| formula | symmetry | theory | remark | result |
|---|---|---|---|---|
| Co₃FePd | #44 | MACE-MPA-0 (machine-learned potential) | - | unit cell volume (Z = 2) 122.2 Å³ |
| CoF₆SrZn | #163 | r2SCAN+U | - | unit cell volume 256.3 Å³; number of formula units Z 2 |
| Ra₆SSe₅ | #12 | r2SCAN+rVV10 | - | unit cell volume (Z = 2) 930.2 Å³; volume per atom 38.76 Å³ |
| WGe2 | I4/mmm | PBEsol | - | cell volume V (6 atoms) 89.78 Å³ |
| Zr3VCo2 | Fmm2 | r²SCAN | - | conventional cell volume (Z = 4) 400.5 Å³ |
| Br₂Fe₂O₅Sr₃ | #139 | r2SCAN+rVV10 | not the ground state | unit-cell volume 396.4 Å³; number of formula units Z 2; volume per atom 16.52 Å³ |
| FeK₂SbSe₄ | #12 | r2SCAN+rVV10 | - | cell volume 1033 Å³; number of atoms in the cell 32 |
| GaMn₂W | #225 | r²SCAN | - | conventional cell volume 226.7 Å³; number of atoms in the cell 16 |
| GaInNa₂Se₄ | #121 | r²SCAN | - | conventional cell volume 457.0 Å³; number of atoms in the cell 16 |
| HfZrCl8 | P2 | PBE+D3(BJ) | - | unit cell volume (10 atoms) 274.4 Å³ |
| C₂CdO₆Pb | #148 | r²SCAN | - | unit-cell volume (hexagonal axes) 391.5 Å³; number of formula units Z 3; volume per atom 13.05 Å³ |
| B₂GeMo₄V | #140 | r²SCAN | - | volume of the conventional unit cell 399.7 Å³; number of atoms in the cell 32 |
| LiBa2CuP2 | P-6m2 | r²SCAN | - | cell volume 146.1 Å³; number of atoms in the cell 6 |
| Al₂O₆SrZr | #123 | r²SCAN | - | unit cell volume (Z = 1) 100.1 Å³; volume per atom 10.01 Å³ |
| Pb2SiO4 | Cm | r²SCAN | - | unit cell volume 274.7 Å³; number of formula units Z 2; volume per atom 19.62 Å³ |
| Ru₂TaZr | #123 | r²SCAN | - | volume of the unit cell (4 atoms) 66.06 Å³; volume per atom 16.51 Å³ |
| ordered Mg₀.₇₅Cd₀.₂₅F₂ | #10 | r²SCAN | - | unit-cell volume 142.0 Å³; number of atoms in the cell 12; volume per atom 11.83 Å³ |
| Al₂Ga₆P₅Sb₃ | #160 | PET-OMAD-S (machine-learned potential) | - | conventional cell volume (hexagonal axes) 1112 Å³; number of formula units Z 3 |
| Sc2SbSe | P-6m2 | PBEsol | - | unit-cell volume 90.01 Å³; number of atoms in the cell 4 |
| CuIn2AsTe2 | I-4m2 | PBEsol | - | volume of the conventional unit cell (12 atoms) 349.7 Å³ |
| Ta2P | I4/mcm | PET-MAD-S 1.6 (machine-learned potential) | - | unit cell volume (12 atoms) 183.2 Å³; volume per atom 15.27 Å³ |
| Cr₂MgO₈Sr | #119 | LAK | - | volume of the unit cell (24 atoms) 329.4 Å³; volume per atom 13.73 Å³ |
| cubic antiperovskite Ca₃GeO | #221 | PBE | - | unit-cell volume 106.6 Å³; number of formula units Z 1 |
| SiWS5 | I4mm | PET-OMAD-S (machine-learned potential) | - | cell volume 403.2 Å³; number of formula units Z 2 |
| Pt₂ScZn₃ | #65 | HSEsol | - | unit cell volume (12 atoms) 190.5 Å³ |
| CdInGaSe2Te2 | C2 | AM05 | - | volume of the conventional unit cell 433.6 Å³; number of atoms in the cell 14 |
| Pt5Ag4 | I4/mmm | r²SCAN | - | cell volume V 288.2 Å³; number of atoms in the cell 18 |
| 27R-SiC | R3m | PET-MAD-S 1.6 (machine-learned potential) | - | unit cell volume (hexagonal axes) 559.2 Å³; number of formula units Z 27 |
| Cd₂Ge₈S₅SeTe₄ | #8 | MACE-MPA-0 (machine-learned potential) | - | cell volume V 989.3 Å³; number of formula units Z 2 |
| CaCuIrSi₂ | #119 | SCAN | - | unit cell volume 161.8 Å³; number of formula units Z 2 |
| Pb₃S₄Sn | #123 | MACE-MPA-0 (machine-learned potential) | - | unit cell volume (Z = 1) 213.6 Å³; volume per atom 26.70 Å³ |
| Ba2TiO4 | P21/c | PET-OMat (a learned potential that was trained on PBE), at its own relaxed structure and not DFT's | - | unit cell volume (28 atoms) 517.2 Å³ |